- hafnium tungsten oxide (HfWO5) (space group Cmcm, #63): PBE total magnetic moment per formula unit 0.00 μB
- nickel carbonate (space group R-3c, #167): r2SCAN+U total magnetic moment per formula unit 0.00 μB